When YAgAuZn (space group F-43m) is calculated with r2SCAN, the interband part of Im ε(ω) at a photon energy of 3 eV is 6.5 and the interband part of Im ε(ω) at a photon energy of 5 eV is 8.2.

When tetragonal NbMgSc<sub>2</sub>C (space group P4/mmm, no. 123) is calculated with r2SCAN, the CIE L* is 74, the colour parameter a* is -2, the color parameter b* is 5 and the C*<sub>ab</sub> is 5.

We ran r2SCAN+rVV10 on Cs2TlScS4 (space group Fddd) and found that its principal EFG component V<sub>zz</sub> at the Cs site is 6.17 ×10²¹ V/m², its Cs quadrupolar asymmetry parameter η<sub>Q</sub> is 0.18, its absolute value of the nuclear quadrupole coupling constant of cesium is 0.511 MHz, its highest-frequency Cs NQR line is 0.109 MHz, its principal EFG component V<sub>zz</sub> at the Tl site is -16.0 ×10²¹ V/m² and its Tl quadrupolar asymmetry parameter η<sub>Q</sub> is 0.32.

When VSbO2Cl (space group P21/m) is calculated with r2SCAN+U, the computed minimum direct band gap is 1.67 eV and the computed band-gap energy (incl. SOC) is 1.42 eV.